## Tl2Zr(AsO4)2 (space group P-3)
r²SCAN shifted to the HSE06 gap results
refractive index at 589 nm (across c): 1.90
refractive index at 589 nm (along c): 1.91

## Sc4Pt2Ga5 (space group P2/m)
r2SCAN meta-GGA results
wavelength (dip in reflectance): 420 nm
reflectance (dip in reflectance): 47 %

## Ba$_2$Cu$_2$O$_5$ (space group Pna2$_1$)
r2SCAN meta-GGA results
energy above hull: 28 meV/atom
cohesive energy: 4.64 eV/atom
density: 5.26 g/cm³

## Sm$_3$CuSnS$_7$ (space group P6$_3$)
r2SCAN meta-GGA results
remark: signs depend on the cell's orientation
piezoelectric stress coefficient (e14): 0.05 C/m²
piezoelectric stress coefficient (e15): 0.16 C/m²
piezoelectric stress coefficient (e31): 0.17 C/m²
piezoelectric stress coefficient (e33): -1.12 C/m²

## TlAsO$_4$ (space group Cmcm)
r2SCAN meta-GGA results
mean Bader basin volume (Tl): 15.5 Å³
mean Bader basin volume (As): 8.0 Å³
mean Bader basin volume (O): 15.2 Å³

## V$_4$OF$_{11}$ (space group P1)
r²SCAN+U results
elastic constant (C45): 1.4 GPa
elastic constant (C46): 0.6 GPa
elastic constant (C56): 7.5 GPa

## Sr$_2$PtGa$_4$Ge$_3$ (space group P$\bar{4}$m2)
r2SCAN meta-GGA results
field gradient Vzz (Sr): 2.36 ×10²¹ V/m²
field gradient's asymmetry (Sr): 0.68
quadrupole coupling size (Sr): 17.4 MHz
highest NQR line (Sr): 2.78 MHz

## YClF$_2$ (space group Cmcm)
r2SCAN meta-GGA results
electron density of states mass: 1.1 m_e
effective density of conduction states at 300 K: 2.7e+19 per cm³
distance to the next conduction band: 0.47 eV
hole mass: 2.3 m_e
hole density of states mass: 8.2 m_e
effective density of valence states at 300 K: 5.9e+20 per cm³

## SrNbO$_2$N (space group Ima2)
r2SCAN meta-GGA results
mean electron effective mass: 0.61 electron masses

## half-Heusler MnCoSb (space group F-43m)
r2SCAN meta-GGA results
plasma frequency: 3.70 eV
rms Fermi velocity: 3.58 ×10⁵ m/s
resistivity times mean free path: 13.8 ×10⁻¹⁶ Ω m²
spin polarisation of current: 70 %

## LaIrO$_3$ (space group Pnma)
r2SCAN meta-GGA results
electronic permittivity: 8.46
ionic permittivity: 11.5
refractive index: 2.91
birefringence: 0.118
reflectance below the gap: 0.238
electronic polarisability: 10.8 Å³ per formula unit

## FeIn2S4 (space group Fd-3m)
r2SCAN meta-GGA results
bulk modulus: 77 GPa

## K$_3$YI$_6$ (space group R$\bar{3}$)
LAK results
remark: doubtful
mean electron effective mass: 2.47 electron masses

## Ba$_5$Ga$_6$O$_{14}$ (space group Cmc2$_1$)
r2SCAN meta-GGA results
density: 5.45 g/cm³

## ScGaO3 (space group P63cm), (21-30) surface, ending in half a plane of O over 0.5 Ga (out of ScGaO), half a plane of O, ScGa0.5O2 (out of ScGaO3) and ScGaO3, from the bulk band edges
HSE06 hybrid DFT results
surface ionization energy: 7.30 eV

## BaSb2Se4 (space group P21/c)
r²SCAN+rVV10 shifted to the HSE06 gap results
calculated onset above band gap: 0.26 eV
onset of direct absorption at 10 per μm: 2.19 eV
direct absorption at 589 nm: 5.0 per μm
efficiency of an ideal solar cell 0.5 μm thick by direct absorption: 20.9 %

## NSe$_2$O (space group P$\bar{1}$), at p = 2 GPa
PET-OMat-S+D3(BJ) (machine-learned potential) results
lowest optical phonon at the zone centre (negative if imaginary): 40.66 cm⁻¹

## hexagonal La2O3 (space group P-3m1), Hf on La's site next to interstitial O
r2SCAN meta-GGA results
metastable transition level above valence band (+1/0): 1.43 eV
metastable transition level above valence band (0/-1): 0.75 eV
metastable transition level above valence band (-1/-2): 4.38 eV

## MnNi3Ga2 (space group P-3m1), +1.5% biaxial strain in the (0001) plane, other dimensions held
HSE06 hybrid DFT results
calculated band gap: 0.00 eV

## MgCo$_2$Mn$_4$O$_{12}$ (space group C2)
HSE06 hybrid DFT results
calculated band gap: 3.24 eV

## Ti$_2$MoPt (space group Fm$\bar{3}$m)
r2SCAN meta-GGA results
nearest neighbours (Ti–Mo): 2.71 Å
nearest neighbours (Ti–Pt): 2.71 Å

## a-GeTe (atomic ratio Ge:Te = 29:71)
r²SCAN+rVV10 results
remark: a learned potential made the glass
harmonic heat capacity (500 K): 0.221 J/(g K)
harmonic heat capacity (600 K): 0.222 J/(g K)

## Ag$_6$HfF$_{12}$ (space group R$\bar{3}$)
r2SCAN meta-GGA results
vibrational free energy (50 K): 32 meV/atom
vibrational free energy (100 K): 27 meV/atom
vibrational free energy (200 K): 4 meV/atom
vibrational free energy (298 K): -29 meV/atom
vibrational free energy (600 K): -172 meV/atom
vibrational free energy (1000 K): -420 meV/atom

## ZnVMoO4 (space group C2/c)
r²SCAN+U results
bulk over shear modulus: 3.12
longitudinal sound speed: 6.63 km/s
transverse sound speed: 3.14 km/s
mean sound speed: 3.53 km/s
Debye temperature: 469 K
minimum lattice thermal conductivity: 1.4 W/(m K)

## AgIn$_{0.25}$Al$_{0.75}$Te$_2$ (space group I$\bar{4}$2d), randomly substituted solid solution
r²SCAN+rVV10 results
volume: 31.0 Å³ per atom

## Ti$_2$Co$_3$NiAl$_6$ (space group I4mm), at p = 1.5 GPa
DFT (PBEsol) results
lowest optical phonon at the zone centre (negative if imaginary): 154.4 cm⁻¹

## CaLa$_2$PdO$_6$ (space group P2$_1$/c), free holes
r²SCAN + SOC results
Seebeck coefficient at 600 K (doping 1e+18 per cm³): 794 μV/K
Seebeck coefficient at 600 K (doping 1e+19 per cm³): 595 μV/K
Seebeck coefficient at 600 K (doping 1e+20 per cm³): 397 μV/K
Seebeck coefficient at 600 K (doping 1e+21 per cm³): 200 μV/K

## MnP-type IrSi (space group Pnma), (010) surface, sites: 2
the study of adsorption in the RPA (on RPBE's orbitals and structures) results
energy of CO on one atom less that at its best other site, in the RPA: -0.38 eV

## Rh$_2$PtAl (space group P4/mmm)
r2SCAN meta-GGA results
lowest optical phonon at the zone centre (negative if imaginary): 130.4 cm⁻¹
resistivity from phonons at 300 K (in the basal plane): 13.59 μΩ cm
resistivity from phonons at 300 K (along c): 11.04 μΩ cm
electron-phonon coupling constant λ: 0.393
electrons' mean free path at 300 K: 6.401 nm

## WRu$_2$Ni (space group P4/mmm), -2% axial strain in the [001] direction
MACE-MPA-0 (machine-learned potential) results
lowest optical phonon at the zone centre (negative if imaginary): 117.9 cm⁻¹

## InGaSe$_3$ (space group P6$_1$)
r²SCAN+rVV10 results
field gradient Vzz (In): -5.02 ×10²¹ V/m²
field gradient's asymmetry (In): 0.95
quadrupole coupling size (In): 93.7 MHz
highest NQR line (In): 14.4 MHz
field gradient Vzz (Ga): 2.64 ×10²¹ V/m²
field gradient's asymmetry (Ga): 1

## EuZn$_2$Sb$_2$ (space group P$\bar{3}$m1)
r²SCAN+rVV10 results
volume: 25.9 Å³ per atom